According to DFT (PBEsol), Fe2InSi in P4/mmm (in the unit cell of Fe2AlSi) has an elastic modulus C12 of 273.6 GPa, an elastic modulus C13 of 294.4 GPa, an elastic modulus C33 of 542.3 GPa, an elastic modulus C44 of 197.1 GPa, a maximum local spin moment of 0.198 μB and a Poisson's ratio (Voigt–Reuss–Hill average) of 0.312.